Computed values

[DFT-r2SCAN] Ag7Au in #225: shear modulus = 29.3 GPa, modulus of elasticity = 80.6 GPa, transverse contraction ratio = 0.38, ρ_calc = 11.4 g/cc, bulk modulus = 109 GPa, A_U = 1.5
[DFT-r2SCAN] SrReH9 in #194: shear modulus = 20.7 GPa, modulus of elasticity = 52.9 GPa, transverse contraction ratio = 0.27, ρ_calc = 4.70 g/cc, bulk modulus = 38.5 GPa, A_U = 0.23
[DFT-r2SCAN] divanadium phosphide in #189: shear modulus = 108 GPa, modulus of elasticity = 279 GPa, transverse contraction ratio = 0.29, ρ_calc = 5.90 g/cc, bulk modulus = 220 GPa, A_U = 0.11
[r2SCAN+rVV10] Rb5CoSe4 in Cmc21: shear modulus = 8 GPa, modulus of elasticity = 20 GPa
[r2SCAN+U] SrMn(SeO3)2 in #14: shear modulus = 19 GPa, modulus of elasticity = 48 GPa
[DFT-r2SCAN] Sr4RhGa3 in #25: shear modulus = 19.1 GPa, modulus of elasticity = 48.4 GPa, transverse contraction ratio = 0.27, ρ_calc = 4.61 g/cc, bulk modulus = 33.8 GPa, A_U = 0.70
[r2SCAN+rVV10] C8H9F2N3O4 in P21: shear modulus = 9.2 GPa, modulus of elasticity = 23.6 GPa, transverse contraction ratio = 0.29, ρ_calc = 1.83 g/cc, bulk modulus = 16.5 GPa, A_U = 1.2
[DFT-r2SCAN] Ba3PdNb2O9 in #164: shear modulus = 77 GPa, modulus of elasticity = 196 GPa
[DFT-r2SCAN] Zr2PdAu3 in #99: shear modulus = 57.3 GPa, modulus of elasticity = 154 GPa, transverse contraction ratio = 0.34, ρ_calc = 13.3 g/cc, bulk modulus = 164 GPa, A_U = 2.1
[DFT-r2SCAN] ordered ScIn0.5Ga0.5HfN in #156: shear modulus = 97 GPa, modulus of elasticity = 234 GPa
[DFT-r2SCAN] SrTi7Ta8C16 in #2: shear modulus = 200 GPa, modulus of elasticity = 482 GPa
[DFT-r2SCAN] ScNbRu2 in Fm-3m: shear modulus = 99 GPa, modulus of elasticity = 256 GPa
[DFT-r2SCAN] MnFeNiSn in F-43m: shear modulus = 70.8 GPa, modulus of elasticity = 182 GPa, transverse contraction ratio = 0.29, ρ_calc = 8.72 g/cc, bulk modulus = 144 GPa, A_U = 1.0
[DFT-r2SCAN] WBe2 in #194: shear modulus = 193 GPa, modulus of elasticity = 452 GPa
[DFT-r2SCAN] BiTiVO6 in #18: shear modulus = 42 GPa, modulus of elasticity = 111 GPa
[DFT-r2SCAN] inverse Heusler Fe2CoAl: shear modulus = 63.0 GPa, modulus of elasticity = 168 GPa, transverse contraction ratio = 0.33, ρ_calc = 7.04 g/cc, bulk modulus = 167 GPa, A_U = 5.4